Calculated properties

TlNb2PS10 (space group #7) was studied in r²SCAN+rVV10 and r²SCAN, where its maximum TSM electromechanical coupling k² equals 1.8 %, its maximum e31,f equals 0.23 C m⁻² and its maximum thin-film energy harvesting figure of merit equals 0.53 GPa. CaZn2WN4 (space group #31) was studied in r2SCAN meta-GGA, where its maximum TSM electromechanical coupling k² equals 6.7 %, its maximum e31,f equals 0.93 C m⁻² and its maximum thin-film energy harvesting figure of merit equals 7.5 GPa. Within r2SCAN meta-GGA, LaSeF (lanthanum fluoride selenide) (space group #187) is found to have a maximum TSM electromechanical coupling k² of 11.3 %, a maximum e31,f of 1.26 C m⁻² and a maximum thin-film energy harvesting figure of merit of 11.5 GPa. Sr2Al2O5 (space group #46) was studied in r2SCAN meta-GGA, where its maximum TSM electromechanical coupling k² equals 6.8 %, its maximum e31,f equals 1.23 C m⁻² and its maximum thin-film energy harvesting figure of merit equals 9.0 GPa. Within r2SCAN meta-GGA, Sr2ZnSnO5 (space group #36) is found to have a maximum TSM electromechanical coupling k² of 13.2 %, a maximum e31,f of 1.13 C m⁻² and a maximum thin-film energy harvesting figure of merit of 8.8 GPa. GaOF (space group #92) was studied in r2SCAN meta-GGA, where its maximum TSM electromechanical coupling k² equals 0.0 %, its maximum e31,f equals 0.05 C m⁻² and its maximum thin-film energy harvesting figure of merit equals 0.03 GPa. Within r2SCAN meta-GGA, CaInF3 (space group #160) is found to have a maximum TSM electromechanical coupling k² of 31.8 %, a maximum e31,f of 1.10 C m⁻² and a maximum thin-film energy harvesting figure of merit of 9.8 GPa. Ti2Ni2GaBi (space group #122) was studied in r2SCAN meta-GGA, where its maximum TSM electromechanical coupling k² equals 1.6 %, its maximum e31,f equals 0.66 C m⁻² and its maximum thin-film energy harvesting figure of merit equals 1.6 GPa. Within r2SCAN meta-GGA, Cd3O2S (space group #9) is found to have a maximum TSM electromechanical coupling k² of 15.7 %, a maximum e31,f of 0.91 C m⁻² and a maximum thin-film energy harvesting figure of merit of 7.6 GPa. BiGaO3 (space group #26) was studied in r2SCAN meta-GGA, where its maximum TSM electromechanical coupling k² equals 28.6 % and its maximum e31,f equals 3.64 C m⁻². Within r²SCAN+U and HSE06, langasite Ba3Co3(TeO6)(PO4)2 is found to have a maximum TSM electromechanical coupling k² of 8.2 %, a maximum e31,f of 0.69 C m⁻² and a maximum thin-film energy harvesting figure of merit of 5.4 GPa. Ba2ZnP2 (space group #36) was studied in r²SCAN+rVV10 and r²SCAN, where its maximum TSM electromechanical coupling k² equals 11.5 %, its maximum e31,f equals 0.86 C m⁻² and its maximum thin-film energy harvesting figure of merit equals 5.0 GPa. Within r2SCAN meta-GGA, RbGeIO6 (space group #149) is found to have a maximum TSM electromechanical coupling k² of 0.0 %, a maximum e31,f of 0.03 C m⁻² and a maximum thin-film energy harvesting figure of merit of 0.01 GPa. Within r2SCAN meta-GGA, BeZnSn2As4 (space group I-4) is found to have a maximum TSM electromechanical coupling k² of 0.1 %, a maximum e31,f of 0.08 C m⁻² and a maximum thin-film energy harvesting figure of merit of 0.1 GPa. Within r2SCAN meta-GGA, β-NaFeO2-type magnesium silicon nitride is found to have a maximum TSM electromechanical coupling k² of 8.9 %, a maximum e31,f of 1.29 C m⁻² and a maximum thin-film energy harvesting figure of merit of 18.6 GPa. Within r²SCAN+U and HSE06, MgV4O8 (space group #6) is found to have a maximum TSM electromechanical coupling k² of 3.4 %, a maximum e31,f of 1.42 C m⁻² and a maximum thin-film energy harvesting figure of merit of 8.7 GPa. Within r2SCAN meta-GGA, Co4SnSe8 (space group #216) is found to have a maximum TSM electromechanical coupling k² of 0.0 %, a maximum e31,f of 0.05 C m⁻² and a maximum thin-film energy harvesting figure of merit of 0.02 GPa. CdBeSe2 (space group #31) was studied in r2SCAN meta-GGA, where its maximum TSM electromechanical coupling k² equals 0.5 %, its maximum e31,f equals 0.17 C m⁻² and its maximum thin-film energy harvesting figure of merit equals 0.33 GPa. BaGa2O3S (space group Imm2) was studied in r2SCAN meta-GGA, where its maximum TSM electromechanical coupling k² equals 1.3 %, its maximum e31,f equals 0.41 C m⁻² and its maximum thin-film energy harvesting figure of merit equals 2.3 GPa. Within r2SCAN meta-GGA, La2Mo3O12 (lanthanum(III) molybdate) (space group #113) is found to have a maximum TSM electromechanical coupling k² of 1.0 %, a maximum e31,f of 0.15 C m⁻² and a maximum thin-film energy harvesting figure of merit of 0.3 GPa. Nb4VO12 (space group #1) was studied in r²SCAN+U and HSE06, where its maximum TSM electromechanical coupling k² equals 23.5 %, its maximum e31,f equals 2.13 C m⁻² and its maximum thin-film energy harvesting figure of merit equals 14.1 GPa. Within r2SCAN meta-GGA, MgSc2SnO6 (space group #146) is found to have a maximum TSM electromechanical coupling k² of 0.3 %, a maximum e31,f of 0.35 C m⁻² and a maximum thin-film energy harvesting figure of merit of 0.97 GPa. Within r²SCAN+rVV10 and r²SCAN, wurtzite GaSb (space group P63mc) is found to have a maximum TSM electromechanical coupling k² of 0.3 %, a maximum e31,f of 0.15 C m⁻² and a maximum thin-film energy harvesting figure of merit of 0.16 GPa. cristobalite-type boron arsenate (space group #82) was studied in r2SCAN meta-GGA, where its maximum TSM electromechanical coupling k² equals 4.7 %, its maximum e31,f equals 0.59 C m⁻² and its maximum thin-film energy harvesting figure of merit equals 6.5 GPa. CuMn2InSe4 (space group #121) was studied in r²SCAN+rVV10 and HSE06, where its maximum TSM electromechanical coupling k² equals 0.8 %, its maximum e31,f equals 0.14 C m⁻² and its maximum thin-film energy harvesting figure of merit equals 0.25 GPa. GdNiSb (space group F-43m) was studied in r²SCAN and HSE06, where its maximum TSM electromechanical coupling k² equals 1.8 %, its maximum e31,f equals 0.47 C m⁻² and its maximum thin-film energy harvesting figure of merit equals 1.4 GPa.